Computed values

Q: What does PET-OMAD-S (machine-learned potential) give for Ag2ZnSiSe4 in I-4?
A: The V/N is 23.5 A^3/atom.

Q: What does r²SCAN give for NbRhIn in Immm?
A: The absorption cross section per particle volume (C$_{abs}$/V) for a small sphere immersed in water, 400 to 700 nm is 12 μm²/μm³ and the absorption cross section per particle volume (C$_{abs}$/V) for a small sphere immersed in water, 700 to 1350 nm is 3.4 μm²/μm³.

Q: What does r²SCAN give for Ti$_{4}$N$_{5}$ in I4/m, tetragonal?
A: The V/N is 10.2 A^3/atom.

Q: What does r²SCAN give for ScZrSnC in P6$_{3}$mc, hexagonal?
A: The CIE 1976 lightness is 77, the a* coordinate in CIELAB color space is 0.00, the b* is 4 and the C* is 4.

Task: estimate the r²SCAN+rVV10 result for Pb$_{2}$SnAs$_{2}$S$_{6}$ in P-3, trigonal.
Answer: Bader partial charge averaged over Pb sites 1.11 e, Bader partial charge averaged over Sn sites 1.13 e, Bader partial charge averaged over As sites 0.78 e and Bader partial charge averaged over S sites -0.82 e

Task: estimate the r²SCAN result for Zr$_{3}$Fe$_{2}$Zn$_{3}$ in P-62m, hexagonal.
Answer: bare Drude plasma energy 3.20 eV, smallest principal Drude plasma energy ħω_p 1.87 eV, lowest plasmon energy 15.55 eV, −ε$_{1}$/ε$_{2}$ at 633 nm 0.20, solar absorptance of an opaque sample 39 % and visible transmittance T$_{vis}$ at a film thickness of 10 nm 22 %

Q: What does r²SCAN give for Nb14WRh in Cmmm?
A: The spectral width of the hyperbolic regime is 0.00 eV and the mean imaginary dielectric constant ε₂ due to interband transitions at wavelengths of 800 to 2500 nm is 47.

Task: estimate the r²SCAN+rVV10 with HSE06 band edges result for the tetragonal SrAu$_{2}$O$_{4}$(100)/hexagonal GaN(10-10) interface.
Answer: valence band offset ΔE$_{v}$ (positive if lower in GaN) -0.25 eV and conduction band offset ΔE$_{c}$ (positive if lower in GaN) -0.32 eV

Q: What does r²SCAN give for Sr2RuH6 in Fm-3m?
A: The ν of the strongest IR band is 1498 cm^-1, the IR intensity of the most intense mode is 4900 km/mol, the total IR intensity is 5778 km/mol and the ω$_{LO}$,max is 1561 cm^-1.

Q: What does r²SCAN give for Ba$_{2}$CaWN$_{4}$ (001) in Fddd, orthorhombic (Ba-terminated, with Ca beneath)?
A: The surface energy γ is 0.91 J/m².

Q: What does r²SCAN give for YFe$_{2}$Si$_{2}$B in P4/mmm, tetragonal?
A: The density of states at the Fermi level is 0.36 per eV per atom.

Q: What does r²SCAN with HSE06's shift give for melt-quenched amorphous Se-Ge (13 at.% Ge, balance Se) (remark: a learned potential made the glass)?
A: The RI at 1550 nm is 2.506.

Q: What does r²SCAN give for Y$_{2}$Ru$_{3}$Al in R-3m, rhombohedral?
A: The Ru–Al nearest-neighbor distance is 2.63 Å and the Y–Ru nearest-neighbor distance is 3.08 Å.

Q: What does r²SCAN give for RbAgRuF₆ in P312, #149?
A: The net magnetic moment μ is 0.22 μB/atom.

Q: What does r²SCAN give for Y$_{2}$Fe$_{2}$RhIr$_{2}$B$_{4}$ in Fmmm, orthorhombic?
A: The ΔH$_{f}$ is -0.58 eV per atom.

Task: estimate the HSE06 result for ZnBe$_{2}$F$_{6}$ in C2/c, monoclinic.
Answer: V/N 11.8 A^3/atom